Simulation summary

- KCdP [P63/mmc], element: K: PBEsol, harmonic root-mean-square displacement of K along one axis at 298 K by PBEsol 0.149 Å